Q: What does r²SCAN give for alpha-lithium amide?
A: The second-order elastic constant C11 is 50.1 GPa, the second-order elastic constant C12 is 14.2 GPa, the second-order elastic constant C13 is 19.7 GPa, the second-order elastic constant C33 is 50.5 GPa, the second-order elastic constant C44 is 14.6 GPa and the second-order elastic constant C66 is 22.0 GPa.

Q: What does r²SCAN give for ScMgPt [Cmcm]?
A: The second-order elastic constant C44 is 39.4 GPa, the second-order elastic constant C55 is 60.0 GPa and the second-order elastic constant C66 is 44.2 GPa.

Task: estimate the r²SCAN result for CaRuB₄ [Cmmm].
Answer: second-order elastic constant C44 173 GPa, second-order elastic constant C55 181 GPa and second-order elastic constant C66 182 GPa

Task: estimate the r²SCAN result for Nb₆FeAl [Pm-3].
Answer: second-order elastic constant C11 323 GPa, second-order elastic constant C12 92.8 GPa and second-order elastic constant C44 63.5 GPa

Q: What does r2SCAN+rVV10 give for TlIn₅S₆ [P2₁/m]?
A: The second-order elastic constant C11 is 80.5 GPa, the second-order elastic constant C12 is 29.9 GPa, the second-order elastic constant C13 is 27.0 GPa, the second-order elastic constant C22 is 87.3 GPa, the second-order elastic constant C23 is 24.9 GPa and the second-order elastic constant C33 is 52.9 GPa.

Q: What does r2SCAN+rVV10 give for CsCl-type thallium iodide [Pm-3m]?
A: The second-order elastic constant C11 is 41.1 GPa, the second-order elastic constant C12 is 14.6 GPa and the second-order elastic constant C44 is 9.4 GPa.

Q: What does r2SCAN+rVV10 give for C₂H₆N₈O₃Pb [P2₁/c]?
A: The second-order elastic constant C11 is 34.2 GPa, the second-order elastic constant C12 is 19.0 GPa, the second-order elastic constant C13 is 28.2 GPa, the second-order elastic constant C22 is 49.3 GPa, the second-order elastic constant C23 is 46.5 GPa and the second-order elastic constant C33 is 69.6 GPa.

Task: estimate the r²SCAN result for Ta₂NbMo₃ [P4/mmm].
Answer: second-order elastic constant C11 397 GPa, second-order elastic constant C12 157 GPa, second-order elastic constant C13 156 GPa, second-order elastic constant C33 397 GPa, second-order elastic constant C44 59.3 GPa and second-order elastic constant C66 60.1 GPa

Q: What does r2SCAN+rVV10 give for BaPtBiSb [Cmcm]?
A: The second-order elastic constant C44 is 18.4 GPa, the second-order elastic constant C55 is 26.9 GPa and the second-order elastic constant C66 is 25.5 GPa.

Q: What does r²SCAN give for Sc₈PtGa₂ [C2/m]?
A: The second-order elastic constant C11 is 89.3 GPa, the second-order elastic constant C12 is 51.8 GPa, the second-order elastic constant C13 is 55.0 GPa, the second-order elastic constant C22 is 127 GPa, the second-order elastic constant C23 is 60.4 GPa and the second-order elastic constant C33 is 113 GPa.

Task: estimate the r2SCAN+rVV10 result for HgC₄N₂H₄Br₂ [Imma].
Answer: second-order elastic constant C11 49.3 GPa, second-order elastic constant C12 10.7 GPa, second-order elastic constant C13 10.1 GPa, second-order elastic constant C22 23.5 GPa, second-order elastic constant C23 9.0 GPa and second-order elastic constant C33 28.7 GPa

Q: What does r²SCAN give for Li₄PdSnO₆ [C2]?
A: The second-order elastic constant C46 is -21.7 GPa.

Task: estimate the r²SCAN result for thallium pyrovanadate [P-3m1].
Answer: second-order elastic constant C11 59.0 GPa, second-order elastic constant C12 35.9 GPa, second-order elastic constant C13 19.5 GPa, second-order elastic constant C33 63.5 GPa, second-order elastic constant C44 14.1 GPa and second-order elastic constant C14 2.3 GPa

Q: What does r²SCAN give for DyNi₁₂B₆ [R-3m]?
A: The second-order elastic constant C11 is 358 GPa, the second-order elastic constant C12 is 153 GPa, the second-order elastic constant C13 is 140 GPa, the second-order elastic constant C33 is 357 GPa, the second-order elastic constant C44 is 112 GPa and the second-order elastic constant C14 is -22.6 GPa.

Task: estimate the r2SCAN+rVV10 result for NiBi₃ [Pnma].
Answer: second-order elastic constant C12 40.4 GPa, second-order elastic constant C22 75.9 GPa, second-order elastic constant C23 36.0 GPa and second-order elastic constant C33 48.0 GPa

Q: What does r2SCAN+rVV10 give for C₆H₁₈FeHgN₄S₅Sb₂ [P-1]?
A: The second-order elastic constant C11 is 39.6 GPa, the second-order elastic constant C12 is 11.6 GPa, the second-order elastic constant C13 is 7.3 GPa, the second-order elastic constant C22 is 32.5 GPa, the second-order elastic constant C23 is 12.6 GPa and the second-order elastic constant C33 is 31.7 GPa.

Task: estimate the r²SCAN result for La₂Ge₂Si [C2/m].
Answer: second-order elastic constant C46 8.8 GPa

Q: What does r²SCAN give for CuPdSbSe3 [P212121]?
A: The second-order elastic constant C11 is 42.3 GPa, the second-order elastic constant C12 is 31.4 GPa, the second-order elastic constant C13 is 30.5 GPa, the second-order elastic constant C22 is 80.6 GPa, the second-order elastic constant C23 is 32.8 GPa and the second-order elastic constant C33 is 72.3 GPa.

Task: estimate the r2SCAN+rVV10 result for YIn₃Se₆ [P2₁/m].
Answer: second-order elastic constant C44 17.3 GPa, second-order elastic constant C55 28.3 GPa, second-order elastic constant C66 28.9 GPa, second-order elastic constant C15 2.3 GPa, second-order elastic constant C25 1.6 GPa and second-order elastic constant C35 3.2 GPa

Q: What does r²SCAN give for Ti₂PdAu [P4/mmm]?
A: The second-order elastic constant C11 is 188 GPa, the second-order elastic constant C12 is 125 GPa, the second-order elastic constant C13 is 139 GPa, the second-order elastic constant C33 is 236 GPa, the second-order elastic constant C44 is 89.4 GPa and the second-order elastic constant C66 is 77.0 GPa.

Task: estimate the r²SCAN result for Pd₂PtZn [P4/mmm].
Answer: second-order elastic constant C11 295 GPa, second-order elastic constant C12 118 GPa, second-order elastic constant C13 173 GPa, second-order elastic constant C33 233 GPa, second-order elastic constant C44 94.0 GPa and second-order elastic constant C66 56.3 GPa

Q: What does r²SCAN give for SrIn₂Sn [P2₁/m]?
A: The second-order elastic constant C46 is -6.2 GPa.

Task: estimate the r²SCAN result for Ti₂Rh₂BiSb [Pm].
Answer: second-order elastic constant C44 53.9 GPa, second-order elastic constant C55 52.5 GPa, second-order elastic constant C66 52.7 GPa, second-order elastic constant C15 -0.1 GPa, second-order elastic constant C25 1.9 GPa and second-order elastic constant C35 -0.9 GPa

Task: estimate the r²SCAN result for Hf₃As₂ [Pnma].
Answer: second-order elastic constant C44 99.7 GPa, second-order elastic constant C55 68.1 GPa and second-order elastic constant C66 94.7 GPa

Q: What does r²SCAN give for Sc₆SnS₄ [Cmcm]?
A: The second-order elastic constant C11 is 127 GPa, the second-order elastic constant C12 is 83.2 GPa, the second-order elastic constant C13 is 67.5 GPa, the second-order elastic constant C22 is 130 GPa, the second-order elastic constant C23 is 65.7 GPa and the second-order elastic constant C33 is 152 GPa.

Q: What does r²SCAN give for HfCo₄Ir [F-43m]?
A: The second-order elastic constant C11 is 330 GPa, the second-order elastic constant C12 is 166 GPa and the second-order elastic constant C44 is 85.7 GPa.

Q: What does r²SCAN give for CaAs₃ [P-1]?
A: The second-order elastic constant C45 is -6.3 GPa, the second-order elastic constant C46 is 6.4 GPa and the second-order elastic constant C56 is 2.4 GPa.

Q: What does r²SCAN give for Ti4C2AsSe [P-6m2]?
A: The second-order elastic constant C11 is 308 GPa, the second-order elastic constant C12 is 102 GPa, the second-order elastic constant C13 is 112 GPa, the second-order elastic constant C33 is 333 GPa and the second-order elastic constant C44 is 153 GPa.

Q: What does r²SCAN give for La6FeSn2S14 [P3]?
A: The second-order elastic constant C11 is 88.3 GPa, the second-order elastic constant C12 is 48.3 GPa, the second-order elastic constant C13 is 47.8 GPa, the second-order elastic constant C33 is 68.5 GPa, the second-order elastic constant C44 is 34.5 GPa and the second-order elastic constant C14 is 2.1 GPa.

Q: What does r2SCAN+rVV10 give for C₃₀H₂₀Cd₃N₁₄S₁₂ [P-1]?
A: The second-order elastic constant C45 is 1.0 GPa, the second-order elastic constant C46 is 0.2 GPa and the second-order elastic constant C56 is 0.4 GPa.

Task: estimate the r²SCAN result for Sc₅Rh₄Zn [P4/mmm].
Answer: second-order elastic constant C11 225 GPa, second-order elastic constant C12 88.2 GPa, second-order elastic constant C13 86.6 GPa, second-order elastic constant C33 199 GPa, second-order elastic constant C44 59.2 GPa and second-order elastic constant C66 57.8 GPa

Q: What does r²SCAN give for Mg3MoN4 [Pmn21]?
A: The second-order elastic constant C11 is 224 GPa, the second-order elastic constant C12 is 102 GPa, the second-order elastic constant C13 is 92.9 GPa, the second-order elastic constant C22 is 222 GPa, the second-order elastic constant C23 is 92.1 GPa and the second-order elastic constant C33 is 157 GPa.